Simulation summary

[Boltzmann equation in PET-MAD, on a structure that the potential relaxed and DFT didn't] cubic Cu3TaTe4 (space group P-43m, No. 215), temperature: 300: relative weight of the Wigner coherence term in κ_lat at room temperature (BTE with an ML interatomic potential) = 1.02 %, Γ_4ph/Γ_total of heat-carrying modes (300 K, BTE, ML potential) = 17.1 %, Λ at κ_cum/κL = 0.5 (MLP-based phonon BTE, 300 K) = 112.2 nm, aa component of the lattice thermal conductivity tensor at room temperature (phonon Boltzmann equation, ML interatomic potential) = 5.80 W/m·K, lattice thermal conductivity κb at room temperature from BTE calculations with an ML potential = 5.80 W/m·K, lattice thermal conductivity κL in the c direction at room temperature from the phonon BTE with a machine learning interatomic potential = 5.80 W/m·K
[HSE06+SOC] α-rhombohedral B, CB electrons: (S²σ/τ)_max at room temperature = 33 ×10¹⁰ W/(m K² s), (S²σ/τ)_max at T = 600 K = 78 ×10¹⁰ W/(m K² s), (S²σ/τ)_max at T = 900 K = 120 ×10¹⁰ W/(m K² s)
[vdW-DF3-opt2] CsCl-type CdTm (space group Pm-3m, No. 221): unit cell dimension a = 3.650 Å [experimental value: a = 3.663 Å (CsCl type, 298 K)]
[r2SCAN meta-GGA] rhombohedral InS (space group R-3m, No. 166): electric field gradient Vzz at S = -0.54 ×10²¹ V/m², electric field gradient asymmetry η at the sulfur nucleus = 0.00, magnitude of the S quadrupole coupling constant = 0.911 MHz, highest NQR transition frequency for S = 0.455 MHz
[DFT (PBEsol)] trigonal CCa2F2N2 (space group P-3m1, No. 164) (remark: without LO-TO splitting): highest optical phonon frequency at Γ = 2151 cm^-1
[DFT (PBEsol)] orthorhombic CuV5 (space group Cmmm, No. 65): lowest optical-branch frequency at the BZ center (negative for an imaginary mode) = 141.6 cm^-1
[evGW0@r2SCAN] triclinic ClCsHORb (space group P1, No. 1), +1.5% biaxial strain in the (001) plane: calculated lowest direct bandgap = 6.070 eV
[r2SCAN meta-GGA] amorphous BAlMgSiON (23.5 at.% B, 12.2 at.% Al, 5.7 at.% Mg, 2.2 at.% Si, 42.4 at.% O and 14.1 at.% N) (remark: a learned potential made the glass): static k value = 6.682
[r2SCAN+U] monoclinic O8RbScTiV2 (space group Cm, No. 8) (remark: the magnetic order is undecided): largest site-resolved magnetic moment = 0.81 μ_B, magnetization = 0.15 T, energy advantage of parallel spin alignment over the best alternative arrangement = 0.0 meV per magnetic atom
[r2SCAN+rVV10] Lu2MnSe4 (space group Fd-3m), at 300 K: ω at 50% κph accumulation = 29 cm^-1, ω at 90% κph accumulation = 70 cm^-1
[r2SCAN+rVV10] U(HPO3)2 (space group P-3m1): enthalpy of formation = -2.27 eV per atom
[r2SCAN meta-GGA] trigonal F6Li2Pa (space group P-31m, No. 162): Pa local moment = 0.80 μ_B